ScMgZnSn (Pmmm, orthorhombic), 119Sn Mössbauer spectroscopy by r²SCAN => Sn isomer shift δ (vs. CaSnO$_{3}$ or SnO$_{2}$) 1.84 mm/s, ΔE$_{Q}$(Sn) -1.44 mm/s, tin electric field gradient (V$_{zz}$) 16.4 ×10²¹ V/m², η$_{Q}$(Sn) 0.59
BaMg$_{2}$Zn$_{2}$Sn$_{2}$ (R$\bar{3}$m, rhombohedral), 119Sn Mössbauer spectroscopy by r²SCAN => Sn isomer shift δ (vs. CaSnO$_{3}$ or SnO$_{2}$) 2.02 mm/s, ΔE$_{Q}$(Sn) 0.52 mm/s, tin electric field gradient (V$_{zz}$) -6.32 ×10²¹ V/m², η$_{Q}$(Sn) 0.00
C$_{13}$H$_{15}$Cl$_{4}$N$_{3}$O$_{2}$Sn (P$\bar{1}$, triclinic), 119Sn Mössbauer spectroscopy by r2SCAN+rVV10 => Sn isomer shift δ (vs. CaSnO$_{3}$ or SnO$_{2}$) 0.55 mm/s, ΔE$_{Q}$(Sn) -0.12 mm/s, tin electric field gradient (V$_{zz}$) 1.40 ×10²¹ V/m², η$_{Q}$(Sn) 0.13
Mg$_{2}$MnSnO$_{6}$ (R3, rhombohedral), 119Sn Mössbauer spectroscopy by r²SCAN => Sn isomer shift δ (vs. CaSnO$_{3}$ or SnO$_{2}$) 0.19 mm/s, ΔE$_{Q}$(Sn) -0.18 mm/s, tin electric field gradient (V$_{zz}$) 2.18 ×10²¹ V/m², η$_{Q}$(Sn) 0.00
Y$_{2}$MgSn (P4/mmm, tetragonal), 119Sn Mössbauer spectroscopy by r²SCAN => Sn isomer shift δ (vs. CaSnO$_{3}$ or SnO$_{2}$) 1.73 mm/s, ΔE$_{Q}$(Sn) 0.94 mm/s, tin electric field gradient (V$_{zz}$) -11.3 ×10²¹ V/m², η$_{Q}$(Sn) 0.00
Mg$_{6}$GaSn (Amm2, orthorhombic), 119Sn Mössbauer spectroscopy by r²SCAN => Sn isomer shift δ (vs. CaSnO$_{3}$ or SnO$_{2}$) 2.26 mm/s, ΔE$_{Q}$(Sn) -0.37 mm/s, tin electric field gradient (V$_{zz}$) 4.38 ×10²¹ V/m², η$_{Q}$(Sn) 0.38
barium copper tin sulfide (BaCu$_{2}$SnS$_{4}$) (C2, monoclinic), 119Sn Mössbauer spectroscopy by r²SCAN => Sn isomer shift δ (vs. CaSnO$_{3}$ or SnO$_{2}$) 1.50 mm/s, ΔE$_{Q}$(Sn) -0.34 mm/s, tin electric field gradient (V$_{zz}$) 4.10 ×10²¹ V/m², η$_{Q}$(Sn) 0.18
Pb$_{2}$AlSnS$_{5}$ (Cmc2$_{1}$, orthorhombic), 119Sn Mössbauer spectroscopy by r²SCAN => Sn isomer shift δ (vs. CaSnO$_{3}$ or SnO$_{2}$) 2.63 mm/s, ΔE$_{Q}$(Sn) 0.14 mm/s, tin electric field gradient (V$_{zz}$) -1.48 ×10²¹ V/m², η$_{Q}$(Sn) 0.83
MgCoSn$_{4}$ (P4/mmm, tetragonal), 119Sn Mössbauer spectroscopy by r²SCAN => Sn isomer shift δ (vs. CaSnO$_{3}$ or SnO$_{2}$) 2.20 mm/s, ΔE$_{Q}$(Sn) -1.17 mm/s, tin electric field gradient (V$_{zz}$) 14.0 ×10²¹ V/m², η$_{Q}$(Sn) 0.16
SrSnSe$_{2}$ (Pmn2$_{1}$, orthorhombic), 119Sn Mössbauer spectroscopy by r2SCAN+rVV10 => Sn isomer shift δ (vs. CaSnO$_{3}$ or SnO$_{2}$) 3.73 mm/s, ΔE$_{Q}$(Sn) -0.50 mm/s, tin electric field gradient (V$_{zz}$) 5.87 ×10²¹ V/m², η$_{Q}$(Sn) 0.39
Ba$_{2}$Pd$_{3}$In$_{4}$Sn (P$\bar{4}$m2, tetragonal), 119Sn Mössbauer spectroscopy by r²SCAN => Sn isomer shift δ (vs. CaSnO$_{3}$ or SnO$_{2}$) 2.08 mm/s, ΔE$_{Q}$(Sn) 1.13 mm/s, tin electric field gradient (V$_{zz}$) -13.7 ×10²¹ V/m², η$_{Q}$(Sn) 0.00
Y$_{2}$In$_{5}$Sn (Pbam, orthorhombic), 119Sn Mössbauer spectroscopy by r²SCAN => Sn isomer shift δ (vs. CaSnO$_{3}$ or SnO$_{2}$) 2.30 mm/s, ΔE$_{Q}$(Sn) -1.76 mm/s, tin electric field gradient (V$_{zz}$) 21.2 ×10²¹ V/m², η$_{Q}$(Sn) 0.11